Calculated properties

Task: estimate the r2SCAN meta-GGA result for rhombohedral InAl3O6 (space group R-3).
Answer: volume of the unit cell (hexagonal axes) 570.0 Å³ and number of formula units Z 6

Q: What does EAM (force field) give for rhombohedral Ti8Ta6Al (space group R-3)?
A: The volume of the unit cell (hexagonal axes) is 812.9 Å³, the number of formula units Z is 3 and the volume per atom is 18.06 Å³.

Task: estimate the r²SCAN+rVV10 result for Cu2MgSnTe4 (space group I-42m).
Answer: volume of the unit cell (16 atoms) 473.0 Å³ and volume per atom 29.56 Å³

Task: estimate the GGA-PBEsol result for rhombohedral Lu4ScGaAl2O12 (space group R3).
Answer: volume of the unit cell (hexagonal axes) 686.0 Å³, number of formula units Z 3 and volume per atom 11.43 Å³

Task: estimate the r2SCAN meta-GGA result for trigonal Zn2Mn3Cr4GeSe3S5 (space group P31m).
Answer: volume of the unit cell 315.9 Å³ and number of atoms in the cell 18

Q: What does r2SCAN meta-GGA give for orthorhombic SrPb (space group Cmcm)?
A: The volume of the unit cell (8 atoms) is 292.6 Å³ and the volume per atom is 36.57 Å³.

Task: estimate the r2SCAN meta-GGA result for orthorhombic La2SiP (space group Cmcm).
Answer: volume of the unit cell 438.2 Å³ and number of formula units Z 4

Task: estimate the r2SCAN meta-GGA result for Ba3Lu2MoO9 (space group P-3m1).
Answer: volume of the unit cell 224.2 Å³ and number of atoms in the cell 15

Task: estimate the r²SCAN+D3(BJ) result for moschelite (HgI).
Answer: volume of the unit cell (8 atoms) 286.5 Å³ and volume per atom 35.81 Å³

Task: estimate the revPBE result for monoclinic Cr2F5 (space group C2/c).
Answer: volume of the unit cell 375.7 Å³ and number of atoms in the cell 28

Q: What does r2SCAN meta-GGA give for orthorhombic ScInTe3 (space group Cmc2_1)?
A: The volume of the unit cell is 688.0 Å³, the number of formula units Z is 4 and the volume per atom is 34.40 Å³.

Q: What does GGA-PBEsol give for hexagonal CaAlPO (space group P6_3mc)?
A: The volume of the unit cell is 138.3 Å³ and the number of formula units Z is 2.

Task: estimate the HISS result for rhombohedral Ga7P2As5 (space group R3m).
Answer: volume of the unit cell (hexagonal axes) 911.7 Å³, number of formula units Z 3 and volume per atom 21.71 Å³

Task: estimate the OFR2 result for CsCl-type RhAl.
Answer: volume of the unit cell (2 atoms) 26.26 Å³ and volume per atom 13.13 Å³

Q: What does BEEF-vdW give for KLaTi2O6 (space group Imm2)?
A: The volume of the unit cell (20 atoms) is 247.7 Å³.

Q: What does PET-OMAD-S (machine-learned potential) give for monoclinic Li4Sr4As3P (space group Pm)?
A: The volume of the unit cell is 265.5 Å³ and the number of atoms in the cell is 12.